Calculated properties

## TbBi2O4I (space group P4/mmm)
r2SCAN+rVV10 results
cell volume V: 146.4 Å³
number of formula units Z: 1

## α-tin (space group #227)
DFT-PBE results
cell volume V (8 atoms): 294.9 Å³

## cubic GaCuAuMg (space group #216)
BLYP results
cell volume V: 271.9 Å³
number of formula units Z: 4

## CaHN (space group I4mm)
OFR2 results
cell volume V: 68.94 Å³
number of formula units Z: 2